DFT results

According to DFT-r2SCAN, CoPd4Au (space group Pmmm) has a shortest Pd–Pd bond length of 2.60 Å, a shortest Co–Pd distance of 2.71 Å and a shortest Au–Au bond length of 2.76 Å.
According to DFT-r2SCAN, Ba4YbRu3O12 (space group No. 8) has a shortest Ru–O distance of 1.91 Å, a shortest Yb–O distance of 2.17 Å and a shortest Ba–O distance of 2.79 Å.
According to DFT-r2SCAN, YRh3Sn2 (space group No. 191) has a shortest Rh–Sn distance of 2.62 Å and a shortest Y–Sn distance of 3.31 Å.
According to DFT-r2SCAN, Ca2CuSn2 (space group No. 12) has a shortest Cu–Sn distance of 2.64 Å and a shortest Ca–Sn distance of 3.21 Å.